Pr2Te4O11 (C2/c), 300 K; DFT-r2SCAN; median free path ℓ of the phonons that carry heat: 27 nm; median group velocity of heat-carrying phonons: 2.3 km s⁻¹; median relaxation time of heat-carrying phonons: 11 ps
murdochite-type Ni6MnO8 (Fm-3m), at 300 K; r2SCAN+U; median free path ℓ of the phonons that carry heat: 120 nm; median group velocity of heat-carrying phonons: 3.7 km s⁻¹; median relaxation time of heat-carrying phonons: 30 ps
Sr3CoInO6 (R-3c), at 300 K; r2SCAN+U; median free path ℓ of the phonons that carry heat: 42 nm; median group velocity of heat-carrying phonons: 3.2 km s⁻¹; median relaxation time of heat-carrying phonons: 11 ps
KNaSi2O5 (P2_1/c), 600 K; DFT-r2SCAN; median free path ℓ of the phonons that carry heat: 1.4 nm; median group velocity of heat-carrying phonons: 2.7 km s⁻¹; median relaxation time of heat-carrying phonons: 0.79 ps